Simulation summary

Within r2SCAN meta-GGA, LaPd6Au5 in Immm is found to have a unit cell volume (24 atoms) of 415.0 Å³.
Within HSE06 hybrid DFT, AuCsPRb in Ama2 is found to have a cell volume (16 atoms) of 542.5 Å³ and a volume per atom of 33.91 Å³.